Simulation summary

Bi₅Os₂O₁₂ (space group C2/m, No. 12) by r2SCAN → bismuth 6s occupation number per atom 1.8, bismuth 6s band centre (filled states only, valence band top at zero) -9.69 eV, bismuth 6p occupation number per atom 1.3, bismuth 6p band centre (filled states only, valence band top at zero) -5.23 eV, osmium 5d occupation number per atom 5.6, osmium 5d band centre (filled states only, valence band top at zero) -4.74 eV
CaGa₂I₈ (space group C2/m, No. 12) by r2SCAN+rVV10 → gallium 4s occupation number per atom 1.1, gallium 4s band centre (filled states only, valence band top at zero) -6.73 eV, gallium 4p occupation number per atom 1.8, iodine 5p occupation number per atom 5.3, iodine 5p band centre (filled states only, valence band top at zero) -1.30 eV
GdSbBr₆ (space group C2, No. 5) by r2SCAN+rVV10 → gadolinium 5d occupation number per atom 1.7, gadolinium 4f occupation number per atom 7.1, gadolinium 4f band centre (filled states only, valence band top at zero) -4.37 eV, antimony 5s occupation number per atom 2.0, antimony 5s band centre (filled states only, valence band top at zero) -7.42 eV, antimony 5p occupation number per atom 2.1
Rb₂CeTe₃ (space group C2/m, No. 12) by r2SCAN+rVV10 → rubidium 4p occupation number per atom 6.0, rubidium 4p band centre (filled states only, valence band top at zero) -10.51 eV, cerium 5d occupation number per atom 2.1, cerium 4f occupation number per atom 1.1, cerium 4f band centre (filled states only, valence band top at zero) -0.28 eV, tellurium 5s occupation number per atom 1.7